{"formula": "Ti2Pt2Cu2ZnAl", "sg": "P-4m2", "xc": "r2SCAN meta-GGA", "Ti 3d electron count per atom (filled states)": 3.0, "occupied Ti 3d band center relative to the Fermi level [eV]": -2.32, "Pt 5d electron count per atom (filled states)": 9.0, "occupied Pt 5d band center relative to the Fermi level [eV]": -4.24, "Cu 3d electron count per atom (filled states)": 9.7, "occupied Cu 3d band center relative to the Fermi level [eV]": -3.27}
{"formula": "LaMg6Ag4", "sg": "P-6m2", "xc": "r2SCAN meta-GGA", "La 5d partial density of states at the Fermi level per eV per La atom": 1.73, "La 4f partial density of states at the Fermi level per eV per La atom": 0.10, "Ag 4d partial density of states at the Fermi level per eV per Ag atom": 0.036}
{"formula": "Sr4As2O", "sg": "I4/mmm", "case": "As-site S (S_As), in the growth environment that most promotes this defect", "xc": "r2SCAN+rVV10 with HSE06 band edges", "defect formation energy at mid-gap [eV]": 0.05}
{"formula": "Cu2Sc4AsPSe4", "sg": "C222", "xc": "DFT (PBEsol)", "atomic volume [Å³ per atom]": 24}
{"formula": "CoAgNi5", "sg": "R3m", "xc": "SevenNet-0 (machine-learned potential)", "lowest optical phonon frequency at Γ (imaginary shown as negative) [cm^-1]": 40.33}
{"formula": "Hf4ZrS6Se4", "sg": "P3m1", "xc": "r2SCAN+D3(BJ)", "unit-cell parameter a [Å]": 3.685, "unit-cell parameter c [Å]": 30.04}
{"formula": "R-3m Sb2Te3(0001) on top of P-3m1 HfS2(0001)", "xc": "r2SCAN+rVV10", "work of separation [J m-2]": 0.257, "shortest interfacial contact distance [Å]": 3.58, "interfacial dipole shift [eV]": -0.571}
{"formula": "BaAg2MgV2O8", "sg": "P-3", "case": "vanadium-site Si (Si_V)", "xc": "r2SCAN with HSE06 band edges", "remark": "further charges may be stable", "number of unpaired electrons (q = 0)": 1, "number of unpaired electrons (q = -1)": 0.00}
{"formula": "LiCuVF7", "sg": "C2/c", "xc": "r2SCAN+U", "mass density [g cm⁻³]": 3.17, "E_compound − E_competing phases [meV per atom]": 33}
{"formula": "Zn4InGaO7", "sg": "P63/mmc", "case": "-3.6% biaxial (11-20) strain at constant perpendicular cell length", "xc": "r2SCAN+D3(BJ)", "mean high-frequency relative permittivity": 4.016, "mean long-wavelength refractive index": 2.004}
{"formula": "Cr3GeC", "sg": "Cmcm", "case": "(130) surface, ending in Ge over 3 Cr", "xc": "r2SCAN meta-GGA", "work function Φ [eV]": 4.6}
{"formula": "GaAl2CrS6", "sg": "C2/c", "xc": "r2SCAN meta-GGA", "shear modulus of elasticity [GPa]": 43.5, "elastic modulus (E) [GPa]": 111, "Poisson ratio": 0.28, "mass density [g cm⁻³]": 3.21, "incompressibility K [GPa]": 83.6, "universal anisotropy index (5G_V/GR + KV/KR − 6)": 0.57}
{"formula": "BaEuI2F2", "sg": "P4mm", "xc": "r2SCAN+rVV10", "ΔHf [eV per atom]": -3.1}
{"formula": "TiAu2", "sg": "I4/mmm", "xc": "HSE06 hybrid DFT", "lowest optical phonon frequency at Γ (imaginary shown as negative) [cm^-1]": 111.2}
{"formula": "GaAlSeS", "sg": "P3m1", "case": "-3% biaxial (0001) strain at constant perpendicular cell length", "xc": "r2SCAN+rVV10", "calculated Eg^dir [eV]": 2.679}
{"formula": "Hf5Ga2C3", "sg": "R-3m", "xc": "r2SCAN meta-GGA", "atomic volume [Å³ per atom]": 15}